{"formula": "rhombohedral Al₂TeSe", "sg": "R3m", "xc": "LDA", "volume of the conventional unit cell (hexagonal axes) [Å³]": 324.7, "number of formula units Z": 3}
{"formula": "tetragonal BaMg₂AgGa", "sg": "I4mm", "xc": "PBEsol", "remark": "doubtful: it relaxed to a cell whose proportions differ from the given one's by over 8%", "unit cell volume (Z = 2) [Å³]": 254.5, "volume per atom [Å³]": 25.45}
{"formula": "tetragonal Ta₄Al₅", "sg": "I4/mmm", "xc": "PBEsol", "unit cell volume (Z = 2) [Å³]": 291.2}
{"formula": "monoclinic Y₂IrSe₅", "sg": "Cm", "xc": "r²SCAN+rVV10", "volume of the unit cell [Å³]": 4040, "number of formula units Z": 20}
{"formula": "monoclinic Ta₆B₄AlSi", "sg": "C2/m", "xc": "LDA", "unit-cell volume (24 atoms) [Å³]": 324.3}
{"formula": "monoclinic ordered Sc₀.₆Al₀.₄N", "sg": "C2/m", "xc": "PET-OMAD-S (machine-learned potential)", "unit cell volume [Å³]": 201.5, "number of atoms in the cell": 20, "volume per atom [Å³]": 10.08}
{"formula": "orthorhombic TiAuZnGa", "sg": "Pmmm", "xc": "r2SCAN", "unit cell volume [Å³]": 62.51, "number of formula units Z": 1}
{"formula": "t-Te", "xc": "HSEsol", "unit cell volume [Å³]": 100.5, "number of atoms in the cell": 3, "volume per atom [Å³]": 33.51}
{"formula": "WReSb", "sg": "F-43m", "xc": "r2SCAN", "cell volume [Å³]": 233.3, "number of atoms in the cell": 12}
{"formula": "hexagonal RbLiWO₄", "sg": "P6₃", "xc": "HSE06", "volume of the unit cell (Z = 2) [Å³]": 262.5}
{"formula": "Au2Ag7InSn2", "sg": "Amm2", "xc": "PBE", "unit cell volume (Z = 2) [Å³]": 483.2}
{"formula": "ferroelectric LiTaO₃", "sg": "R3c", "xc": "MACE-MPA-0+D3(BJ) (machine-learned potential)", "volume of the conventional unit cell (hexagonal axes) [Å³]": 317.2, "number of atoms in the cell": 30}
{"formula": "Ca2TiRuO6", "sg": "Pmm2", "xc": "LDA", "cell volume (10 atoms) [Å³]": 111.5}
{"formula": "chalcostibite-type CuSbSe₂", "xc": "r²SCAN+rVV10", "conventional cell volume [Å³]": 375.8, "number of atoms in the cell": 16}
{"formula": "orthorhombic La₃Pd₂Pt₂Ga₄", "sg": "Immm", "xc": "r2SCAN", "unit cell volume [Å³]": 471.4, "number of formula units Z": 2}
{"formula": "rhombohedral K₈OF₃", "sg": "R3̄m", "xc": "r²SCAN+rVV10", "conventional cell volume (hexagonal axes) [Å³]": 1143, "number of atoms in the cell": 36}
{"formula": "tetragonal Ca₂ScNi₃As₄", "sg": "P4̄m2", "xc": "r2SCAN", "unit-cell volume [Å³]": 177.4, "number of atoms in the cell": 10}
{"formula": "trigonal Hf₂Ti₃N₄", "sg": "P3̄m1", "xc": "r2SCAN", "unit cell volume (9 atoms) [Å³]": 103.1, "volume per atom [Å³]": 11.46}
{"formula": "rhombohedral Bi₂Se₂S", "sg": "R3̄m", "xc": "r²SCAN+D4", "volume of the conventional unit cell (hexagonal axes, 15 atoms) [Å³]": 424.8, "volume per atom [Å³]": 28.32}
{"formula": "tetragonal BaRuRhP₂", "sg": "I4̄m2", "xc": "r2SCAN", "cell volume V [Å³]": 199.4, "number of atoms in the cell": 10, "volume per atom [Å³]": 19.94}
{"formula": "orthorhombic AgGaSe₂", "sg": "Ama2", "xc": "MACE-MPA-0 (machine-learned potential)", "unit cell volume [Å³]": 837.2, "number of formula units Z": 8}
{"formula": "La2PdAuO6", "sg": "R-3", "xc": "SevenNet-l3i5 (machine-learned potential)", "conventional cell volume (hexagonal axes, 30 atoms) [Å³]": 421.4}
{"formula": "tetragonal ordered MnCo₂Al₁.₅In₁.₅", "sg": "I4/mmm", "xc": "r2SCAN", "remark": "doubtful: two programs disagree under PBEsol", "cell volume V [Å³]": 343.3, "number of atoms in the cell": 24}
{"formula": "HfTaNb2C4", "sg": "Cmmm", "xc": "r2SCAN", "cell volume [Å³]": 183.7, "number of formula units Z": 2, "volume per atom [Å³]": 11.48}